Computed values

hexagonal CaB2O4 (space group P6_3), (20-21) surface by r2SCAN => surface energy 1.1 J/m²
hexagonal AuSi (space group P6_3/mmc), (10-13) surface by r2SCAN => surface energy 0.4 J/m²